DFT results

Compound  Symmetry  Method  Result
BaSrTa2O7  Immm  DFT (r2SCAN)  volume of the unit cell 635.4 Å³; number of atoms in the cell 44; volume per atom 14.44 Å³
DyMg2Cr3S8  R-3m  DFT (r2SCAN)  volume of the unit cell (hexagonal axes) 848.8 Å³; number of atoms in the cell 42
Ta5C3  P6_3/mcm  DFT (r2SCAN)  volume of the unit cell (16 atoms) 199.4 Å³
Fe2PtNi  Pmmm  DFT (PBEsol)  volume of the unit cell (Z = 1) 48.59 Å³
RbHg2AsSe  I-4m2  r2SCAN+D3(BJ)  volume of the unit cell (10 atoms) 336.1 Å³; volume per atom 33.61 Å³
antiperovskite Sr3SnO  Pm-3m  hybrid DFT (HSE06)  volume of the unit cell 136.3 Å³; number of atoms in the cell 5
Mg2Ti7O15  P21/m  DFT (r2SCAN)  volume of the unit cell (48 atoms) 548.6 Å³; volume per atom 11.43 Å³
InHF2  P4/mmm  DFT (PBE)  volume of the unit cell 66.77 Å³; number of formula units Z 1; volume per atom 16.69 Å³